Computed values

Sr₂SnCl₈ (strontium tin chloride) (space group C2/m, monoclinic) by r²SCAN => energy at which optical absorption first reaches 10 per micrometre 4.345 eV, reflectance at 589 nm 9.077 %, real part of the complex refractive index at 589 nm 1.862, k at 589 nm 0.000, real part of the complex refractive index at 193 nm 2.453, k at 193 nm 0.353
CuAlSe₂ (copper aluminum selenide) (space group Cm, monoclinic), at the lattice parameters of CuAlS₂ by r²SCAN => energy at which optical absorption first reaches 10 per micrometre 2.583 eV, reflectance at 589 nm 26.74 %, real part of the complex refractive index at 589 nm 3.125, k at 589 nm 0.213, real part of the complex refractive index at 193 nm 2.740, k at 193 nm 2.300 [measured: unstrained CuAlSe2 (chalcopyrite, I-42d): refractive index = 2.6]
Ba₃V₂O₈ (barium vanadium oxide) (space group R-3m, rhombohedral) by r²SCAN => energy at which optical absorption first reaches 10 per micrometre 4.347 eV, reflectance at 589 nm 12.91 %, real part of the complex refractive index at 589 nm 2.122, k at 589 nm 0.000, real part of the complex refractive index at 193 nm 2.140, k at 193 nm 0.935
ordered Ba₀.₅Sr₀.₅O₂ (space group C2/m, monoclinic), at a pressure of 12 GPa by evGW@r²SCAN => energy at which optical absorption first reaches 10 per micrometre 8.999 eV, reflectance at 589 nm 8.772 %, real part of the complex refractive index at 589 nm 1.842, k at 589 nm 0.000, real part of the complex refractive index at 193 nm 2.089, k at 193 nm 0.017
double perovskite Sr₂AlTaO₆, +1.5% (110) biaxial strain by r²SCAN0 => energy at which optical absorption first reaches 10 per micrometre 6.824 eV, reflectance at 589 nm 9.967 %, real part of the complex refractive index at 589 nm 1.923, k at 589 nm 0.000, real part of the complex refractive index at 193 nm 2.438, k at 193 nm 0.022
NaLiGeTeO₆ (space group R3, rhombohedral), at the lattice parameters of NaLiTiTeO₆ by PBEsol => energy at which optical absorption first reaches 10 per micrometre 3.661 eV, reflectance at 589 nm 11.35 %, real part of the complex refractive index at 589 nm 2.016, k at 589 nm 0.000, real part of the complex refractive index at 193 nm 2.230, k at 193 nm 0.327
PbZrSe3 (space group Pm-3m) by TPSS => energy at which optical absorption first reaches 10 per micrometre 1.068 eV, reflectance at 589 nm 49.69 %, real part of the complex refractive index at 589 nm 3.402, k at 589 nm 2.769, real part of the complex refractive index at 193 nm 1.250, k at 193 nm 1.470
CdCN₂ (space group R-3m, rhombohedral) by HSE06 => energy at which optical absorption first reaches 10 per micrometre 5.230 eV, reflectance at 589 nm 11.62 %, real part of the complex refractive index at 589 nm 2.034, k at 589 nm 0.000, real part of the complex refractive index at 193 nm 2.015, k at 193 nm 1.158
Rb₃CoH₆ (rubidium cobalt hydride) (space group Fm-3m, cubic), +1.2% (111) biaxial strain by TASK => energy at which optical absorption first reaches 10 per micrometre 5.282 eV, reflectance at 589 nm 7.209 %, real part of the complex refractive index at 589 nm 1.734, k at 589 nm 0.000, real part of the complex refractive index at 193 nm 1.068, k at 193 nm 1.654
Sn₃PbSe₂Te₂ (space group Imm2, orthorhombic) by HSE06 => energy at which optical absorption first reaches 10 per micrometre 0.954 eV, reflectance at 589 nm 60.92 %, real part of the complex refractive index at 589 nm 4.940, k at 589 nm 3.909, real part of the complex refractive index at 193 nm 1.260, k at 193 nm 1.562
YScO₃ (yttrium scandium oxide) (space group Pnma, orthorhombic) by GW (G0W0@r²SCAN) => energy at which optical absorption first reaches 10 per micrometre 7.200 eV, reflectance at 589 nm 10.61 %, real part of the complex refractive index at 589 nm 1.966, k at 589 nm 0.000, real part of the complex refractive index at 193 nm 2.397, k at 193 nm 0.000
Cs₂Al₂Se₃S (space group Pm, monoclinic) by r²SCAN => energy at which optical absorption first reaches 10 per micrometre 4.444 eV, reflectance at 589 nm 11.01 %, real part of the complex refractive index at 589 nm 1.993, k at 589 nm 0.000, real part of the complex refractive index at 193 nm 2.329, k at 193 nm 1.282
In₂Ga₂Te₃S₃ (space group Cm, monoclinic) by HSEsol => energy at which optical absorption first reaches 10 per micrometre 2.173 eV, reflectance at 589 nm 31.27 %, real part of the complex refractive index at 589 nm 3.494, k at 589 nm 0.373, real part of the complex refractive index at 193 nm 1.889
LiCa₂NS (space group P4/mmm, tetragonal) by WC => energy at which optical absorption first reaches 10 per micrometre 2.621 eV, reflectance at 589 nm 23.29 %, real part of the complex refractive index at 589 nm 2.858, k at 589 nm 0.142, real part of the complex refractive index at 193 nm 1.825, k at 193 nm 1.576
Ag₂HgGeSe₄ (space group Pmn2₁, orthorhombic) by mBEEF (remark: doubtful: so small a gap may close between the k-points) => energy at which optical absorption first reaches 10 per micrometre 1.803 eV, reflectance at 589 nm 28.56 %, real part of the complex refractive index at 589 nm 3.163, k at 589 nm 0.617, real part of the complex refractive index at 193 nm 2.107, k at 193 nm 1.662
Ga6As3P2Sb (space group Cm), +3% uniaxial strain along [001] by LC-ωPBE => energy at which optical absorption first reaches 10 per micrometre 5.629 eV, reflectance at 589 nm 20.40 %, real part of the complex refractive index at 193 nm 4.204, k at 193 nm 1.120